Q: What does r2SCAN meta-GGA give for the lanthanum–silicon anti-site defect pair in La₂SiO₅ (lanthanum oxyorthosilicate) [C2/c, monoclinic] (charge: 0) (remark: ends as another defect, in which an exchanged atom lies far from the site that it was given)?
A: The formation energy of a close antisite pair is 4.83 eV.

Q: What does r2SCAN meta-GGA give for Er and Si on each other's sites in Er2Si2O7 [C2/m] (charge: 0)?
A: The formation energy of a close antisite pair is 4.34 eV.

Q: What does r2SCAN meta-GGA give for Ag and Ir on each other's sites in IrAg2Zn3 [Cmmm] (charge: 0)?
A: The formation energy of a close antisite pair is -0.06 eV.

Q: What does r2SCAN meta-GGA give for the barium–antimony anti-site defect pair in BaSbF₅ [Pbcm, orthorhombic] (charge: 0)?
A: The formation energy of a close antisite pair is 1.41 eV.